| Crystal | Space group | Method | E_above_hull [meV per atom] | Crystal binding energy relative to isolated atoms [eV/atom] | DOS at the Fermi level [per eV per atom] | Unenhanced Sommerfeld coefficient γ [mJ/(mol K²)] | ρ [g cm⁻³] |
|---|---|---|---|---|---|---|---|
| LaRuAl11 | C2/m | DFT (r2SCAN) | 34 | 4.14 | 0.38 | 11.7 | 4.01 |